{"compound": "Ta7C3", "space_group": "P-3m1", "method": "DFT-r2SCAN", "unit cell volume (Z = 1) [Å³]": 143.5, "volume per atom [Å³]": 14.35}
{"compound": "K2SrSiO4", "space_group": "I-42m", "method": "DFT-PBEsol", "volume of the unit cell (16 atoms) [Å³]": 263.8}
{"compound": "Nb4Mo2Si3Ge", "space_group": "Amm2", "method": "DFT-PBEsol", "volume of the conventional unit cell [Å³]": 305.9, "number of formula units Z": 2}
{"compound": "HfWVC3", "space_group": "P3m1", "method": "DFT-r2SCAN", "conventional cell volume (Z = 1) [Å³]": 63.23, "volume per atom [Å³]": 10.54}
{"compound": "Al4P3N", "space_group": "P-43m", "method": "DFT-r2SCAN", "unit cell volume (8 atoms) [Å³]": 139.0}
{"compound": "InPGe", "space_group": "P63/mmc", "method": "PBE+D3", "unit cell volume (6 atoms) [Å³]": 134.5, "volume per atom [Å³]": 22.42}
{"compound": "PbZn3Se4", "space_group": "R3m", "method": "PET-MAD-S 1.6+D3(BJ) (machine-learned potential)", "cell volume V (hexagonal axes) [Å³]": 612.2, "number of formula units Z": 3}
{"compound": "SmLa", "space_group": "P4/mmm", "method": "DFT-PBEsol", "volume of the unit cell [Å³]": 66.47, "number of formula units Z": 1}
{"compound": "Ru2Rh", "space_group": "R32", "method": "optB88-vdW", "unit cell volume (hexagonal axes) [Å³]": 248.7, "number of formula units Z": 6}
{"compound": "ZrTi3O8", "space_group": "Immm", "method": "TPSS", "conventional cell volume [Å³]": 269.0, "number of atoms in the cell": 24, "volume per atom [Å³]": 11.21}
{"compound": "Nb7Ir6", "space_group": "R-3m", "method": "DFT-r2SCAN", "cell volume (hexagonal axes) [Å³]": 642.3, "number of formula units Z": 3}
{"compound": "WMo5Al2", "space_group": "P-4m2", "method": "DFT-HSE06", "unit cell volume [Å³]": 119.5, "number of formula units Z": 1, "volume per atom [Å³]": 14.94}
{"compound": "CaMg2TeO6", "space_group": "R3", "method": "DFT-r2SCAN", "unit cell volume (hexagonal axes) [Å³]": 338.4, "number of atoms in the cell": 30}
{"compound": "BaAuIn3", "space_group": "I4mm", "method": "DFT-r2SCAN", "cell volume (10 atoms) [Å³]": 279.0}
{"compound": "Ge2Si3C3", "space_group": "P3m1", "method": "DFT-r2SCAN", "cell volume [Å³]": 103.1, "number of formula units Z": 1, "volume per atom [Å³]": 12.89}
{"compound": "Li4OI2", "space_group": "I4/mmm", "method": "DFT-PBE", "cell volume V [Å³]": 282.8, "number of atoms in the cell": 14, "volume per atom [Å³]": 20.20}